DFT results

[HSE06+D3(BJ)] HfAlYN2 in C2/m, monoclinic: cell volume V (Z = 4) = 268.7 Å³, volume per atom = 13.44 Å³
[PBE] antiperovskite Ca3SnO in Pm-3m: volume of the unit cell (Z = 1) = 114.0 Å³, volume per atom = 22.80 Å³
[MACE-MPA-0 (machine-learned potential)] CdSrAg2Cl6 in R3, rhombohedral: unit cell volume (hexagonal axes) = 812.7 Å³, number of formula units Z = 3, volume per atom = 27.09 Å³
[r2SCAN+rVV10] CoCuS2 in P21/m, monoclinic: volume of the unit cell = 126.6 Å³, number of atoms in the cell = 8
[r2SCAN] HfTa2N5 in Cmcm: cell volume V = 425.6 Å³, number of atoms in the cell = 32
[r2SCAN+U] Sr7Fe2O10 in I4/mmm: unit cell volume = 589.4 Å³, number of formula units Z = 2
[PET-OMat-S (machine-learned potential)] CuNiTe2 in R-3m: volume of the conventional unit cell (hexagonal axes, Z = 3) = 235.2 Å³, volume per atom = 19.60 Å³
[r2SCAN] Ti2Si in P6222, hexagonal: volume of the conventional unit cell (18 atoms) = 279.7 Å³, volume per atom = 15.54 Å³